Computed values

DFT (r2SCAN) predicts that Rh₄Y₂Ge₃ [Cmce] has a states at the Fermi level of 0.45 per eV per atom.
DFT (r2SCAN) gives AuRhNbTa [P4mm] a states at the Fermi level of 0.70 per eV per atom.
DFT (r2SCAN) predicts that InNi₄Nb [Cmcm] has a states at the Fermi level of 0.28 per eV per atom.
DFT (r2SCAN) gives Cr3Ga [Pm-3n] a states at the Fermi level of 0.41 per eV per atom.